Computed values

Ba2SrTl2AsP3 (#8)
functional: DFT (r2SCAN)
volume of the conventional unit cell (18 atoms): 527.5 Å³

Pb3Mn2Si4O14 (P321)
functional: PBE+U
volume of the conventional unit cell (Z = 1): 302.2 Å³

AlGaZnO4 (R3m)
functional: DFT (PBEsol)
volume of the conventional unit cell (hexagonal axes, Z = 3): 217.2 Å³

CsSnI2Br (#123)
functional: revPBE
volume of the conventional unit cell: 245.9 Å³
number of atoms in the cell: 5

BaAu2InS4 (#23)
functional: hybrid DFT (HSE06)
volume of the conventional unit cell: 397.1 Å³
number of formula units Z: 2

Hf2SnF11 (#72)
functional: DFT (r2SCAN)
volume of the conventional unit cell (Z = 4): 794.1 Å³
volume per atom: 14.18 Å³

InCrBr7 (#194)
functional: r²SCAN+U+rVV10
volume of the conventional unit cell: 568.6 Å³
number of atoms in the cell: 18
volume per atom: 31.59 Å³

cubic gallium antimonide
functional: DFT (PBE)
volume of the conventional unit cell (8 atoms): 239.9 Å³
volume per atom: 29.99 Å³

RbSr2BiO5 (#71)
functional: DFT (r2SCAN)
volume of the conventional unit cell: 310.3 Å³
number of formula units Z: 2

BeZn3S3Se (#8)
functional: DFT (PBEsol)
volume of the conventional unit cell (Z = 2): 298.6 Å³

KNa(OCN)2 (#160)
functional: DFT (r2SCAN)
volume of the conventional unit cell (hexagonal axes): 398.6 Å³
number of atoms in the cell: 24

Ag2HgF8 (#124)
functional: DFT (r2SCAN)
volume of the conventional unit cell: 330.2 Å³
number of formula units Z: 2

Mg2Rh (#12)
functional: DFT (r2SCAN)
volume of the conventional unit cell (6 atoms): 101.0 Å³
volume per atom: 16.84 Å³

Mg14AlSb (P-6m2)
functional: DFT (r2SCAN)
volume of the conventional unit cell (Z = 1): 351.8 Å³

Bi(OH)F2 (#11)
functional: r²SCAN+rVV10
volume of the conventional unit cell: 119.9 Å³
number of formula units Z: 2
volume per atom: 11.99 Å³

CsTaN2 (#122)
functional: DFT (r2SCAN)
volume of the conventional unit cell: 340.8 Å³
number of formula units Z: 4